DFT results

Task: estimate the r²SCAN result for orthorhombic Rh₂CuZn₃ (space group Cmmm, No. 65).
Answer: Rh 4d projected DOS at the Fermi level (states/eV per Rh atom) 0.24, Cu 3d projected DOS at the Fermi level (states/eV per Cu atom) 0.023 and Zn 3d projected DOS at the Fermi level (states/eV per Zn atom) 0.008